Computed values

| compound | space group | theory | result |
|---|---|---|---|
| InSb2Se4Br | P3m1 | r²SCAN+rVV10 | unit-cell volume 221.8 Å³; number of formula units Z 1 |
| rock-salt ScN | Fm-3m | BLYP | cell volume 94.45 Å³; number of formula units Z 4; volume per atom 11.81 Å³ |